Formula  Symmetry  Case  Method  Remark  Result
CuAl₃As₂Te₂(001) surface  P-4m2  -  r²SCAN  -  surface ionization energy 5.6 eV
MgZnO2  P3m1  Li on Zn's site  DD-RSH-CAM  further charges may be stable  transition level above valence band (0/-1) 1.96 eV; transition level below conduction band (0/-1) 3.47 eV
amorphous Si28Ga10Se62  -  -  r2SCAN+rVV10  a learned potential made the glass; its conductivities tend to be high  Cahill-Pohl minimum thermal conductivity at 300 K 0.33 W/(m K); Cahill-Pohl minimum thermal conductivity at high temperature 0.34 W/(m K); longitudinal speed of sound 2.70 km/s; transverse speed of sound 1.52 km/s
LaCu₃Si₂  C2/m  -  r²SCAN  -  mean Bader charge (La) 1.48 e; mean Bader charge (Cu) -0.20 e; mean Bader charge (Si) -0.45 e
BaMgIn2Ge  Imm2  -  r²SCAN  -  elastic constant (C44) 22.6 GPa; elastic constant (C55) 31.6 GPa; elastic constant (C66) 25.2 GPa
InGeNbO₆  P4₂nm  -  r²SCAN  -  gap slope with pressure 5.6 meV/GPa; theoretical gap slope with log volume -1.21 eV; theoretical least direct gap slope with log volume -1.21 eV; hydrostatic bulk modulus 216 GPa
YScPdZn  P4mm  -  r²SCAN  -  quadrupole coupling size (Zn) 0.470 MHz; highest NQR line (Zn) 0.141 MHz
La₂WN₃  Immm  -  r²SCAN  -  states at Fermi level with spin-orbit coupling 0.39 per eV per atom; cohesive energy with spin-orbit coupling 6.24 eV/atom
LaYZn2As2O2  P4mm  1 + 1 superlattice  HSE06  -  onset of strong absorption (10 per μm) 3.063 eV; reflectance at 589 nm 28.11 %; refractive index at 589 nm 3.257; extinction coefficient at 589 nm 0.041; refractive index at 193 nm 1.391; extinction coefficient at 193 nm 2.046
SrO2  P42/mnm  -  AFQMC  -  cohesive energy 4.412 eV/atom
TiVO₃  P1  Ti-site Hf (Hf(Ti)) (site 3 of 4), 1 in 8  r²SCAN  not the ground state  substitution energy -0.5 eV
Cd₅S₂Se₃  R3m  -  r²SCAN  without LO-TO splitting  top optical phonon 289 cm⁻¹
TaP (tantalum phosphide)  Fm-3m  -  optB88-vdW  -  volume 16 Å³ per atom
HfAgIn  Cmcm  -  r²SCAN  -  resistivity times mean free path along worst axis 38.4 ×10⁻¹⁶ Ω m²
WPt₄Cu₃  I4/mmm  -  r²SCAN  -  states at Fermi level with spin-orbit coupling 0.39 per eV per atom; cohesive energy with spin-orbit coupling 5.17 eV/atom
double perovskite Ba₂ScTaO₆  Fm-3m  mobile electrons  r2SCAN+SOC  -  highest power factor over relaxation time (with a coefficient of at least 100 microvolt per K, 300 K) 14 ×10¹⁰ W/(m K² s)